Simulation summary

We ran r2SCAN+U+rVV10 on Br6 Cl2 Co1 Ga2 [C2/m] and found that its Vzz(Co) is -8.79 ×10²¹ V/m², its asymmetry parameter η of the Co EFG tensor is 0.79, its absolute value of the nuclear quadrupole coupling constant of cobalt is 89.3 MHz, its highest-frequency Co NQR line is 17.9 MHz, its Vzz(Ga) is -4.40 ×10²¹ V/m² and its asymmetry parameter η of the Ga EFG tensor is 0.27.

When Cu1 Pt4 Se8 [F-43m] is calculated with DFT-r2SCAN, the Vzz(Cu) is 0.00 ×10²¹ V/m².

When Ba1 Mg3 Sr2 [P4/mmm] is calculated with DFT-r2SCAN, the Vzz(Ba) is -3.02 ×10²¹ V/m², the asymmetry parameter η of the Ba EFG tensor is 0.00, the absolute value of the nuclear quadrupole coupling constant of barium is 17.2 MHz, the highest-frequency Ba NQR line is 8.61 MHz, the Vzz(Sr) is 0.78 ×10²¹ V/m² and the asymmetry parameter η of the Sr EFG tensor is 0.00.

We ran r2SCAN+rVV10 on Po1 Se1 Th1 [Pnma] and found that its Vzz(Se) is 4.09 ×10²¹ V/m² and its asymmetry parameter η of the Se EFG tensor is 0.01.

We ran r2SCAN+U on Ag1 Mn4 O8 [C2/m] and found that its Vzz(Ag) is -3.93 ×10²¹ V/m² and its asymmetry parameter η of the Ag EFG tensor is 0.30.

We ran DFT-r2SCAN on Hf1 La2 Se5 [Pnma] and found that its Vzz(La) is 6.00 ×10²¹ V/m², its asymmetry parameter η of the La EFG tensor is 0.36, its absolute value of the nuclear quadrupole coupling constant of lanthanum is 29.9 MHz, its highest-frequency La NQR line is 6.31 MHz, its Vzz(Hf) is 12.7 ×10²¹ V/m² and its asymmetry parameter η of the Hf EFG tensor is 0.76.

We ran DFT-r2SCAN on Ag1 Ga1 Y2 [Amm2] and found that its Vzz(Ag) is 10.7 ×10²¹ V/m², its asymmetry parameter η of the Ag EFG tensor is 0.04, its Vzz(Ga) is 6.68 ×10²¹ V/m², its asymmetry parameter η of the Ga EFG tensor is 0.08, its absolute value of the nuclear quadrupole coupling constant of gallium is 27.6 MHz and its highest-frequency Ga NQR line is 13.8 MHz.

We ran DFT-r2SCAN on La2 Mg1 Pt3 Zn4 [P-4m2] and found that its Vzz(La) is 4.69 ×10²¹ V/m², its asymmetry parameter η of the La EFG tensor is 0.05, its absolute value of the nuclear quadrupole coupling constant of lanthanum is 23.4 MHz, its highest-frequency La NQR line is 5.01 MHz, its Vzz(Mg) is 0.10 ×10²¹ V/m² and its asymmetry parameter η of the Mg EFG tensor is 0.00.

We ran r2SCAN+rVV10 on Ac2NTeF [I-4m2] and found that its Vzz(Te) is 0.021 ×10²¹ V/m², its asymmetry parameter η of the Te EFG tensor is 0.00, its Vzz(F) is 1.64 ×10²¹ V/m² and its asymmetry parameter η of the F EFG tensor is 0.00.

When Cl1 Mo1 O4 Tb1 [C2/m] is calculated with DFT-r2SCAN, the Vzz(Mo) is 7.87 ×10²¹ V/m², the asymmetry parameter η of the Mo EFG tensor is 0.12, the absolute value of the nuclear quadrupole coupling constant of molybdenum is 4.19 MHz, the highest-frequency Mo NQR line is 1.25 MHz, the Vzz(Cl) is 3.81 ×10²¹ V/m² and the asymmetry parameter η of the Cl EFG tensor is 0.44.

When Al1 B2 Ni8 [C2/m] is calculated with DFT-r2SCAN, the Vzz(Al) is 0.76 ×10²¹ V/m², the asymmetry parameter η of the Al EFG tensor is 0.80, the absolute value of the nuclear quadrupole coupling constant of aluminum is 2.69 MHz, the highest-frequency Al NQR line is 0.735 MHz, the Vzz(B) is 0.37 ×10²¹ V/m² and the asymmetry parameter η of the B EFG tensor is 0.61.

We ran r2SCAN+U on Ga1 Li2 Mn3 O8 [C2/m] and found that its Vzz(Li) is -0.027 ×10²¹ V/m², its asymmetry parameter η of the Li EFG tensor is 0.08, its absolute value of the nuclear quadrupole coupling constant of lithium is 0.026 MHz, its highest-frequency Li NQR line is 0.013 MHz, its Vzz(Ga) is -3.86 ×10²¹ V/m² and its asymmetry parameter η of the Ga EFG tensor is 0.65.

We ran DFT-r2SCAN on Ga3 Ru4 Zr1 [R-3m] and found that its Vzz(Zr) is 0.49 ×10²¹ V/m², its asymmetry parameter η of the Zr EFG tensor is 0.00, its absolute value of the nuclear quadrupole coupling constant of zirconium is 2.07 MHz and its highest-frequency Zr NQR line is 0.620 MHz.

We ran r2SCAN+U on Ca3 Ni2 O7 [Cmc21] and found that its Vzz(Ni) is -1.14 ×10²¹ V/m², its asymmetry parameter η of the Ni EFG tensor is 0.17, its absolute value of the nuclear quadrupole coupling constant of nickel is 4.48 MHz and its highest-frequency Ni NQR line is 2.25 MHz.

When Co3 Ga1 Mo2 [P63/mmc] is calculated with DFT-r2SCAN, the Vzz(Mo) is -3.43 ×10²¹ V/m², the asymmetry parameter η of the Mo EFG tensor is 0.00, the absolute value of the nuclear quadrupole coupling constant of molybdenum is 1.82 MHz, the highest-frequency Mo NQR line is 0.547 MHz, the Vzz(Co) is -2.25 ×10²¹ V/m² and the asymmetry parameter η of the Co EFG tensor is 0.73.

We ran r2SCAN+rVV10 on Bi2 Ga1 [P6/mmm] and found that its Vzz(Ga) is -1.54 ×10²¹ V/m², its asymmetry parameter η of the Ga EFG tensor is 0.00, its absolute value of the nuclear quadrupole coupling constant of gallium is 6.37 MHz, its highest-frequency Ga NQR line is 3.19 MHz, its Vzz(Bi) is -8.49 ×10²¹ V/m² and its asymmetry parameter η of the Bi EFG tensor is 0.00.

We ran DFT-r2SCAN on D88 Zr5Si3 and found that its Vzz(Si) is 2.97 ×10²¹ V/m² and its asymmetry parameter η of the Si EFG tensor is 0.65.

When La2Ir5P3 [Ibam] is calculated with DFT-r2SCAN, the Vzz(La) is 8.18 ×10²¹ V/m², the asymmetry parameter η of the La EFG tensor is 0.43, the absolute value of the nuclear quadrupole coupling constant of lanthanum is 40.7 MHz and the highest-frequency La NQR line is 8.56 MHz.

When C12H8Cl2N2O4S [P-1] is calculated with r2SCAN+rVV10, the Vzz(S) is 3.91 ×10²¹ V/m², the asymmetry parameter η of the S EFG tensor is 0.41, the absolute value of the nuclear quadrupole coupling constant of sulfur is 6.56 MHz and the highest-frequency S NQR line is 3.37 MHz.

We ran DFT-r2SCAN on CsTa3O6(SeO3)2 [P-3m1] and found that its Vzz(Cs) is 3.29 ×10²¹ V/m², its asymmetry parameter η of the Cs EFG tensor is 0.00, its absolute value of the nuclear quadrupole coupling constant of cesium is 0.273 MHz, its highest-frequency Cs NQR line is 0.058 MHz, its Vzz(Se) is -33.9 ×10²¹ V/m² and its asymmetry parameter η of the Se EFG tensor is 0.00.

When Sb4 Ta5 [I4/m] is calculated with DFT-r2SCAN, the Vzz(Sb) is -14.6 ×10²¹ V/m², the asymmetry parameter η of the Sb EFG tensor is 0.52, the absolute value of the nuclear quadrupole coupling constant of antimony is 191 MHz and the highest-frequency Sb NQR line is 54.8 MHz.

When Cl6 In1 Li1 Th1 [P-31c] is calculated with r2SCAN+rVV10, the Vzz(Li) is -0.018 ×10²¹ V/m², the asymmetry parameter η of the Li EFG tensor is 0.00, the absolute value of the nuclear quadrupole coupling constant of lithium is 0.017 MHz, the highest-frequency Li NQR line is 0.009 MHz, the Vzz(In) is -0.50 ×10²¹ V/m² and the asymmetry parameter η of the In EFG tensor is 0.00.

When Ir1 O6 Ru1 Sn1 [P42nm] is calculated with DFT-r2SCAN, the Vzz(Sn) is 10.1 ×10²¹ V/m², the asymmetry parameter η of the Sn EFG tensor is 0.03, the Vzz(Ru) is 14.4 ×10²¹ V/m², the asymmetry parameter η of the Ru EFG tensor is 0.02, the absolute value of the nuclear quadrupole coupling constant of ruthenium is 160 MHz and the highest-frequency Ru NQR line is 48.1 MHz.

When Cs2Rb3KBr6 [C2/m] is calculated with r2SCAN+rVV10, the Vzz(Cs) is 1.38 ×10²¹ V/m², the asymmetry parameter η of the Cs EFG tensor is 0.81, the absolute value of the nuclear quadrupole coupling constant of cesium is 0.114 MHz, the highest-frequency Cs NQR line is 0.023 MHz, the Vzz(K) is 0.35 ×10²¹ V/m² and the asymmetry parameter η of the K EFG tensor is 0.46.

We ran DFT-r2SCAN on Na3 Np1 Pb2 S6 [C2/m] and found that its Vzz(Pb) is 1.61 ×10²¹ V/m² and its asymmetry parameter η of the Pb EFG tensor is 0.29.

We ran DFT-r2SCAN on C1 Ce6 Mg23 [Fm-3m] and found that its Vzz(C) is 0.00 ×10²¹ V/m².

When Cr1 Mg1 Pt6 [P4/mmm] is calculated with DFT-r2SCAN, the Vzz(Mg) is 0.08 ×10²¹ V/m², the asymmetry parameter η of the Mg EFG tensor is 0.00, the absolute value of the nuclear quadrupole coupling constant of magnesium is 0.395 MHz and the highest-frequency Mg NQR line is 0.119 MHz.

When Ba1 La4 Se5 [C2/m] is calculated with r2SCAN+rVV10, the Vzz(Ba) is 2.35 ×10²¹ V/m², the asymmetry parameter η of the Ba EFG tensor is 0.21, the absolute value of the nuclear quadrupole coupling constant of barium is 13.4 MHz and the highest-frequency Ba NQR line is 6.75 MHz.

We ran r2SCAN+rVV10 on Na4SeS [I41/amd] and found that its Vzz(Na) is -0.097 ×10²¹ V/m², its asymmetry parameter η of the Na EFG tensor is 0.77, its absolute value of the nuclear quadrupole coupling constant of sodium is 0.244 MHz, its highest-frequency Na NQR line is 0.134 MHz, its Vzz(Se) is -0.59 ×10²¹ V/m² and its asymmetry parameter η of the Se EFG tensor is 0.00.